NiTaSi in P-62m; mBEEF; unit cell volume 117.4 Å³; number of atoms in the cell 9
Co4YB3C in P21/m; DFT-PBE; unit cell volume (Z = 2) 171.9 Å³; volume per atom 9.550 Å³
Cu15AuB16S32 in P-4; r2SCANh; unit cell volume (64 atoms) 907.5 Å³
AlZn2NaS4 in I-42m; DFT-HSE06; unit cell volume 341.2 Å³; number of atoms in the cell 16
Re2Ta2Se5Te3 in P3m1; rev-vdW-DF2; unit cell volume 275.6 Å³; number of formula units Z 1
MgCaGe in P4/nmm; DFT-r2SCAN; unit cell volume (6 atoms) 141.6 Å³; volume per atom 23.59 Å³
NbTiO4 in Cmmm; DFT-PBEsol; unit cell volume (12 atoms) 132.2 Å³
KCu3S3 in C2/m; r2SCAN+rVV10; unit cell volume 557.5 Å³; number of atoms in the cell 28
ZnMg3SiGeO8 in P3m1; vdW-DF; unit cell volume (14 atoms) 161.9 Å³
PdCo2SiO4 in Fmm2; DFT-PBEsol; unit cell volume (Z = 4) 362.3 Å³; volume per atom 11.32 Å³
CrLiTe2 in Fd-3m; r2SCAN+rVV10; unit cell volume (Z = 16) 1486 Å³
HfNbCN in R3m; DFT (LDA); unit cell volume (hexagonal axes) 132.7 Å³; number of atoms in the cell 12